We ran GGA-PBE on Ba2Al4AsP3 (P2_1) and found that its unit cell volume is 502.5 Å³, its number of atoms in the cell is 20 and its volume per atom is 25.12 Å³.

We ran SevenNet-0 (machine-learned potential) on Cd3Be3S5Te (P3m1) and found that its unit cell volume is 253.0 Å³ and its number of atoms in the cell is 12.